[MVS] LaCo (P6_3/mmc): density of states within about 0.4 eV of the Fermi energy = 0.702 states/eV per atom, spin polarisation in the vicinity of the Fermi level = -2.93 %, max. atomic spin moment ms = 1.037 Bohr magnetons
[r2SCAN+rVV10] C14H13NO2 (P-1): elastic tensor component C45 = -1.7 GPa, elastic tensor component C46 = -1.9 GPa, elastic tensor component C56 = 0.5 GPa
[DFT-r2SCAN] PtAu5 (Cmmm): plasma frequency = 6.79 eV, rms Fermi velocity ⟨v_F²⟩^(1/2) = 10.3 ×10⁵ m/s, ρλ = 11.7 ×10⁻¹⁶ Ω m², lowest plasma frequency ωp = 6.53 eV, largest principal plasma frequency = 7.00 eV, resistivity scaling figure of merit ρλ for the best axis = 10.7 ×10⁻¹⁶ Ω m²
[DFT-HSE06] alpha-SnO (P4/nmm), Ga on Sn's site next to Na on Sn's site: metastable transition level ε(0/−) measured from the VBM = 0.48 eV, metastable transition level ε(0/−) measured down from the CBM = 0.13 eV, metastable transition level ε(−/2−) measured from the VBM = 0.35 eV, metastable transition level ε(−/2−) measured down from the CBM = 0.27 eV
[the study of a defect (r2SCAN+rVV10, along one configuration coordinate)] InAl2N3 (Cmc2_1), substitutional C on the N site (C_N): RT width of the acceptor PL band = 0.48 eV, HR factor of the defect = 8.6
[r2SCAN+U] ludwigite-type MgFe2O2(BO3): E_f = -2.3 eV per atom
[HSE12] YInCO (R-3m): atomic volume = 15 Å³ per atom
[r2SCAN+rVV10] AuSn2Se4 (Cc): elastic tensor component C11 = 47.6 GPa, elastic tensor component C12 = 37.8 GPa, elastic tensor component C13 = 37.9 GPa, elastic tensor component C22 = 79.8 GPa, elastic tensor component C23 = 54.8 GPa, elastic tensor component C33 = 79.7 GPa
[DFT-HSE06] Ba4SrZn5 (P4/mmm), (1 0 1) facet, t_film = 11.6 Å: work function = 2.8 eV
[HSE06 + spin-orbit coupling] BaCaAs2O7 (P-1), holes (remark: The holes are so heavy that they may hop rather than move in bands, which the calculation assumes): S (600 K, doping 1e+18 cm⁻³) = 801 uV/K, S (600 K, doping 1e+19 cm⁻³) = 602 uV/K, S (600 K, doping 1e+20 cm⁻³) = 404 uV/K, S (600 K, doping 1e+21 cm⁻³) = 205 uV/K
[DFT-r2SCAN] Fe3Al2Si4 (Cmcm): ⟨ε2^inter⟩ (800–2500 nm) = 8.6
[r2SCAN with HSE06 band edges] V2O5 (Cc), substitutional Ti on the vanadium site (Ti_V), 4a (0.2, 0.27, 0.71) (remark: further charges may be stable): zero-phonon transition energy for electron capture by the q = 0 defect = 1.87 eV, dFC (electron capture, initial charge state 0) = 1.26 eV, mean energy of the phonons coupled to electron capture by a center of charge 0 = 71 meV, lower-bound estimate of the Huang–Rhys parameter S for electron trapping in charge state 0 = 17.7
[r2SCAN+rVV10] a-As16Sn13Se71 (remark: a learned potential made the glass): harmonic heat capacity at 100 K = 0.215 J/(g K), harmonic heat capacity at 150 K = 0.252 J/(g K), harmonic heat capacity at 200 K = 0.270 J/(g K), harmonic heat capacity at 250 K = 0.280 J/(g K), harmonic heat capacity at 300 K = 0.285 J/(g K), harmonic heat capacity at 400 K = 0.291 J/(g K)
[DFT-r2SCAN] Co3PdSb12 (R-3): mean Bader charge on cobalt atoms = -0.22 e, mean Bader charge on palladium atoms = -0.55 e, mean Bader charge on antimony atoms = 0.10 e
[r2SCAN+rVV10] Cu2NbSe4 (P-42m): magnetic moment at the Cu site = 0.10 Bohr magnetons, magnetic moment at the Se site = 0.07 Bohr magnetons
[r2SCAN+rVV10 with HSE06 band edges] P-3m1 CaMg2N2(0001) on Cmcm BaZnOS(110): valence band lineup (CaMg2N2 measured from BaZnOS) = 0.765 eV, conduction band lineup (CaMg2N2 measured from BaZnOS) = 0.693 eV
[DFT-r2SCAN] SrAuAl6 (P4/mmm): λep = 0.29, relative contribution of the three lowest phonon branches to λ = 21 %, SC transition temperature (Tc) = 0.00 K, superconducting Tc from anisotropic theory = 0.00 K, phonon-enhanced Sommerfeld coefficient = 5.7 mJ/(K² mol of formula units), spin-summed density of states at the Fermi energy = 0.23 per eV per atom
[r2SCAN+rVV10] La6InTe5 (C2/m): closest La–In contact distance = 3.19 Å, closest La–Te contact distance = 3.24 Å
[r2SCAN+rVV10] CuMn3Cl8 (C2/m): atomic volume = 22 Å³ per atom
[DFT-r2SCAN] K2Sn(NH2)6 (R-3), (0001) facet, top layer K, then 3 H: surface energy σ = 0.1 J m⁻²
[r2SCAN+U] BaYbCo4O7 (Cc): valence band edge splitting ΔEv between spin channels = 0.04 eV, energy of the other spin channel's band edge above the conduction band minimum = 2.21 eV
[DFT-PBEsol] Nb2Ti3Mn (R-3m): lowest zone-centre optic mode frequency (negative when imaginary) = 104.0 cm⁻¹
[r2SCAN+rVV10] CaFe2O4-type BaLa2O4: magnetization M = 0.0 μB/atom
[DFT-r2SCAN] Sc4CoTe (P2_1/m): number of electrons in occupied 3d states per Sc atom = 2.0, centroid of the occupied Sc 3d PDOS (EF = 0) = -1.45 eV, number of electrons in occupied 3d states per Co atom = 7.9, centroid of the occupied Co 3d PDOS (EF = 0) = -1.80 eV, number of electrons in occupied 5s states per Te atom = 1.7, centroid of the occupied Te 5s PDOS (EF = 0) = -12.76 eV
[r2SCAN with HSE06 band edges] Na5Pr4Si4O16F (I-4), Na-site vacancy (V_Na), Wyckoff site 2a, (x, y, z) = (0, 0, 0), atomic chemical potentials minimizing the defect formation energy (remark: further charges may be stable): E_form (EF at midgap) = -0.02 eV
[DFT-HSE06] Ag2InGaSe4 (I-4), In-site vacancy (V_In): transition level ε(2+/+) measured from the VBM = 0.12 eV, transition level ε(2+/+) measured down from the CBM = 1.06 eV, transition level ε(+/0) measured from the VBM = 0.34 eV, transition level ε(+/0) measured down from the CBM = 0.84 eV, transition level ε(2−/3−) measured from the VBM = 1.03 eV, transition level ε(2−/3−) measured down from the CBM = 0.16 eV
[DFT-r2SCAN] CsAgO2 (Cmcm) (remark: doubtful): directionally averaged hole effective mass (harmonic mean) = 3.378 m0
[DFT-r2SCAN] Ta6Mn5Ir (Immm): magnetization M = 0.0 μB/atom
[DFT-r2SCAN] ScAuSi (P-6m2): average self-force constant of Sc = 115 N/m, average self-force constant of Au = 134 N/m, average self-force constant of Si = 143 N/m
[r2SCAN+rVV10] CaLaY2Se4 (P2/m): fraction of daylight transmitted by a 10-nm-thick film = 79 %, width of the photon-energy range with hyperbolic dispersion = 0.00 eV, ⟨ε2^inter⟩ (800–2500 nm) = 10
[optB86b-vdW] Ti8LiPtCu2 (C2/m) (remark: doubtful: it includes the strain energy of another functional's geometry): mixing enthalpy with respect to Cmmm Ti4LiCu and Cmmm Ti4PtCu = 1.303 meV per atom
[BEEF-vdW] Rb (Fddd): density of states within about 0.2 eV of the Fermi energy = 0.909 states/eV per atom, avg. Fermi velocity vF = 6.248 10⁵ m/s, energy relative to bcc = 58.78 meV per atom